Compound; Symmetry; Method; Result
Ti4S6SeTe; No. 156; r2SCAN+rVV10; "cell volume V 246.7 Å³; number of formula units Z 1"
Sr2TiSnO6; P4mm; MACE-MPA-0 (machine-learned potential); volume of the unit cell (10 atoms) 131.4 Å³
Ba3Au; Cmcm; r2SCAN+rVV10; unit cell volume (16 atoms) 751.3 Å³
tungsten silicide (WSi); No. 129; r2SCAN; "cell volume V 56.07 Å³; number of formula units Z 2; volume per atom 14.02 Å³"
SrSO3; No. 160; r2SCAN+rVV10; "unit cell volume (hexagonal axes) 220.2 Å³; number of atoms in the cell 15"
Ti2BiN; Cmcm; r2SCAN; unit cell volume (16 atoms) 282.4 Å³
RbMgN3O6; No. 146; SevenNet-0 (machine-learned potential); cell volume (hexagonal axes, Z = 3) 458.7 Å³
Cu2Ga; Pnma; r2SCAN; volume of the conventional unit cell (Z = 4) 149.5 Å³